compound & space group & theory & result \\
\hline
rhombohedral ordered Cd$_{0.8}$Hg$_{0.2}$Te & R3m & BEEF-vdW & cell volume V (hexagonal axes, 30 atoms) 1125 Å³ \\
FeInHf2O6 & P21/c & r2SCAN+U & unit cell volume 517.6 Å³; number of atoms in the cell 40 \\
V6IrSi & Pm-3 & r²SCAN & cell volume V 105.1 Å³; number of atoms in the cell 8 \\
AgCuS6 & C2/m & r2SCAN+rVV10 & volume of the unit cell (Z = 2) 334.4 Å³ \\